Q: What does r2SCAN meta-GGA give for cubic CaH₄MgNi (P2₁3, cubic)?
A: The maximum thickness-shear electromechanical coupling coefficient k² is 4.0 %, the largest thin-film piezoelectric coefficient e31,f is 0.56 C m⁻² and the maximum thin-film energy harvesting figure of merit is 1.5 GPa.

Q: What does r2SCAN+rVV10 and r2SCAN give for tetragonal AsCa₂OSbSr₂ (I4mm, tetragonal)?
A: The maximum thickness-shear electromechanical coupling coefficient k² is 1.6 %, the largest thin-film piezoelectric coefficient e31,f is 0.28 C m⁻² and the maximum thin-film energy harvesting figure of merit is 0.51 GPa.

Q: What does r2SCAN meta-GGA give for tetragonal O₄PtZn₂ (P4₃22, tetragonal)?
A: The maximum thickness-shear electromechanical coupling coefficient k² is 0.0 %, the largest thin-film piezoelectric coefficient e31,f is 0.02 C m⁻² and the maximum thin-film energy harvesting figure of merit is 0 GPa.

Q: What does r2SCAN and PBEsol+U give for rhombohedral Cr₃GaHfSe₈ (R3m, rhombohedral)?
A: The maximum thickness-shear electromechanical coupling coefficient k² is 0.4 %, the largest thin-film piezoelectric coefficient e31,f is 0.19 C m⁻² and the maximum thin-film energy harvesting figure of merit is 0.28 GPa.

Q: What does r2SCAN meta-GGA give for hexagonal CFKO₃Zn (P6̄c2, hexagonal)?
A: The maximum thickness-shear electromechanical coupling coefficient k² is 0.6 %, the largest thin-film piezoelectric coefficient e31,f is 0.15 C m⁻² and the maximum thin-film energy harvesting figure of merit is 0.37 GPa.

Task: estimate the r2SCAN meta-GGA result for tetragonal Ba₂O₅Ru (I4mm, tetragonal).
Answer: maximum thickness-shear electromechanical coupling coefficient k² 4.1 %, largest thin-film piezoelectric coefficient e31,f 0.05 C m⁻² and maximum thin-film energy harvesting figure of merit 0.03 GPa

Q: What does r2SCAN meta-GGA give for cubic AlFeRuTa (F4̄3m, cubic)?
A: The maximum thickness-shear electromechanical coupling coefficient k² is 0.4 %, the largest thin-film piezoelectric coefficient e31,f is 0.53 C m⁻² and the maximum thin-film energy harvesting figure of merit is 0.62 GPa.